DFT results

Task: estimate the r2SCAN result for Cs2KAuF6 (Fm-3m).
Answer: hull distance 25 meV atom⁻¹, cohesive energy 3.40 eV atom⁻¹, mass per unit volume 5.12 g/cm3 and spin-orbit-corrected formation energy per atom -2.321 eV atom⁻¹

Q: What does r2SCAN+rVV10 with HSE06 band edges give for an As interstitial in SrCa₈As₆ (#148)?
A: The full width at half maximum of the emission band at 300 K for electron capture at charge 0 is 0.30 eV.

Task: estimate the PBEsol result for MgZnO2 (R3m).
Answer: V/N 11.8 Å³/atom

Q: What does r2SCAN give for CaGaAl (P4/nmm)?
A: The unscreened free-electron (Drude) plasma energy is 3.26 eV, the lowest principal unscreened plasma frequency is 1.35 eV, the lowest bulk plasmon energy is 12.87 eV, the solar absorptance αs (opaque) is 45 %, the luminous transmittance of a 10 nm thick film is 13 % and the hyperbolic window width is 0.35 eV.

Q: What does r2SCAN give for Mg₂MnPd₃ (#12)?
A: The Bader partial charge averaged over Mg sites is 1.58 e, the Bader partial charge averaged over Mn sites is 0.73 e and the Bader partial charge averaged over Pd sites is -1.30 e.

Q: What does r2SCAN give for ThVO₄Br (#12)?
A: The VB1–VB2 splitting is 0.51 eV.

Task: estimate the r2SCAN+rVV10 result for thallium hexachloroosmate (#12).
Answer: V/N 25.3 Å³/atom

Task: estimate the r2SCAN result for BaRu₃O₉ (#11).
Answer: mass per unit volume 5.82 g/cm3